fergusonite lutetium niobate (C2/c, no. 15) by MACE-MPA-0 (machine-learned potential) => unit cell volume 291.7 Å³, number of atoms in the cell 24, volume per atom 12.16 Å³
sodium titanium selenide NaTiSe₂ (R3̄m, no. 166) by r2SCAN => unit cell volume (hexagonal axes, 12 atoms) 254.5 Å³
yttrium zirconium boride YZrB₄ (P6/mmm, no. 191) by LAK => unit cell volume 67.90 Å³, number of atoms in the cell 6
intermetallic MoW₃ (Fm3̄m, no. 225) by PBEsol => unit cell volume 249.6 Å³, number of atoms in the cell 16